{"formula": "MgMnVF6", "sg": "P42nm", "xc": "r²SCAN+U shifted to the HSE06 gap", "refractive index at long wavelengths": 1.48, "electronic permittivity": 2.20, "refractive index at 589 nm": 1.49, "birefringence at long wavelengths": 0.023, "birefringence at 589 nm": 0.024, "Abbe number": 67}
{"formula": "(C8H14N2)Cl2", "sg": "P-1, no. 2", "xc": "r²SCAN+rVV10 shifted to the HSE06 gap", "refractive index at long wavelengths": 1.74, "electronic permittivity": 3.04, "refractive index at 589 nm": 1.78, "birefringence at long wavelengths": 0.236, "birefringence at 589 nm": 0.265, "Abbe number": 30}
{"formula": "LiCuThS3", "sg": "Cmcm", "xc": "r²SCAN shifted to the HSE06 gap", "refractive index at long wavelengths": 2.48, "electronic permittivity": 6.14, "refractive index at 589 nm": 2.64, "birefringence at long wavelengths": 0.185, "birefringence at 589 nm": 0.207, "Abbe number": 11}
{"formula": "calcium manganese nitride (Ca4MnN4)", "sg": "Pnma, no. 62", "xc": "r²SCAN shifted to the HSE06 gap", "refractive index at long wavelengths": 2.36, "electronic permittivity": 5.59, "refractive index at 589 nm": 2.88, "birefringence at long wavelengths": 0.193, "birefringence at 589 nm": 0.779, "onset of direct absorption at 1 per μm [eV]": 2.02}